Computed values

Tc3P (space group I-4) by DFT (r2SCAN) -> unit cell volume 431.0 Å³, number of formula units Z 8
B6S (space group Pbcm) by r2SCAN+rVV10 -> unit cell volume (Z = 8) 504.6 Å³, volume per atom 9.010 Å³
Y2ScAg6 (space group C2/m) by DFT (r2SCAN) -> unit cell volume (Z = 2) 371.9 Å³
Ru2Co2Hf3Si5 (space group Pmm2) by DFT (r2SCAN) -> unit cell volume 191.8 Å³, number of formula units Z 1
ZnK2RbCsAs2 (space group R3m) by hybrid DFT (HSE06) -> unit cell volume (hexagonal axes, 21 atoms) 860.4 Å³, volume per atom 40.97 Å³
Al3Ni2 (space group I4/mmm) by DFT (PBEsol) -> unit cell volume 124.8 Å³, number of formula units Z 2, volume per atom 12.48 Å³
MoPt2 (space group Fd-3m) by r2SCAN-L -> unit cell volume 390.8 Å³, number of formula units Z 8
K3Au3Bi2 (space group P-6m2) by r2SCAN+D3(BJ) -> unit cell volume (8 atoms) 231.2 Å³, volume per atom 28.90 Å³